Q: What does DFT (PBEsol) give for PdO2 (space group P42/mnm)?
A: The unit-cell volume is 64.40 Å³ and the number of formula units Z is 2.

Q: What does PET-OMat-S (machine-learned potential) give for full-Heusler FeCo$_2$In?
A: The unit cell volume is 213.0 Å³, the number of formula units Z is 4 and the volume per atom is 13.31 Å³.